Simulation summary

| Formula | Space group | Functional | Result |
|---|---|---|---|
| InAsSe | Pnma | r2SCAN+rVV10 | conventional cell volume (Z = 4) 321.2 Å³; volume per atom 26.77 Å³ |
| Bi2YLa | P4/mmm | DFT-LDA | volume of the conventional unit cell 128.1 Å³; number of atoms in the cell 4; volume per atom 32.02 Å³ |
| Al2InB2N5 | Imm2 | MACE-MPA-0+D3(BJ) (machine-learned potential) | volume of the unit cell (20 atoms) 183.0 Å³ |
| TiSb3P | Pm | r2SCAN meta-GGA | volume of the unit cell 120.4 Å³; number of atoms in the cell 5 |
| GaAlTa8Ge2 | P422 | AM05 | volume of the conventional unit cell 198.3 Å³; number of formula units Z 1 |
| Co2RuW2Si4 | P3m1 | DFT-LDA | volume of the unit cell (Z = 1) 126.4 Å³ |
| Ir2RuSi2 | P-3m1 | OFR2 | volume of the conventional unit cell 69.85 Å³; number of atoms in the cell 5 |
| LaBa3 | Pmm2 | PET-OMAD-S (machine-learned potential) | unit cell volume 191.6 Å³; number of atoms in the cell 4 |
| Zn3MgO4 | Amm2 | rigid-ion Morse (force field) | unit cell volume 196.1 Å³; number of atoms in the cell 16 |
| Sn3Y2Si2 | C2/m | mBEEF | unit cell volume 324.3 Å³; number of atoms in the cell 14 |
| ilmenite-type LiAsO3 | R-3 | DFT (PBEsol) | unit cell volume (hexagonal axes, 30 atoms) 289.3 Å³ |
| ZnCu6O8 | Fm-3m | r2SCAN meta-GGA | cell volume V (60 atoms) 734.8 Å³ |
| Ni3CoPd2Fe2Mn4 | I4mm | DFT (PBEsol) | volume of the conventional unit cell (Z = 2) 295.0 Å³; volume per atom 12.29 Å³ |
| CdCu2GeTeSSe2 | Cm | HSE06 hybrid DFT | conventional cell volume (Z = 2) 380.5 Å³; volume per atom 23.78 Å³ |
| La2SeO5 | Aem2 | r2SCAN meta-GGA | unit-cell volume (64 atoms) 1074 Å³ |
| ZnMgO2 | Pm | DFT (PBEsol) | unit cell volume 142.3 Å³; number of atoms in the cell 12 |
| Sn4Ni3Pt | R3m | PET-OMat-S (machine-learned potential) | unit cell volume (hexagonal axes) 428.7 Å³; number of atoms in the cell 24 |
| SnCdSCl2 | Cmcm | r2SCAN+rVV10 | volume of the conventional unit cell (20 atoms) 492.8 Å³; volume per atom 24.64 Å³ |
| SnIrCa | P4/nmm | DFT (PBEsol) | unit cell volume (Z = 2) 135.2 Å³ |
| PbK2SeTe | P21/m | PET-MAD-S 1.6 (machine-learned potential) | volume of the conventional unit cell (Z = 2) 413.0 Å³ |
| Al4As3P | P-43m | DFT (PBEsol) | volume of the unit cell 178.2 Å³; number of formula units Z 1; volume per atom 22.27 Å³ |
| PdMgSrGe2 | I-4m2 | PET-MAD-S 1.6 (machine-learned potential) | unit cell volume (Z = 2) 208.7 Å³ |
| Cd5S4Te | P3m1 | MACE-MPA-0 (machine-learned potential) | conventional cell volume 565.2 Å³; number of atoms in the cell 20; volume per atom 28.26 Å³ |
| HgSrO2 | P63/mmc | r2SCAN meta-GGA | cell volume V 158.2 Å³; number of formula units Z 2; volume per atom 19.78 Å³ |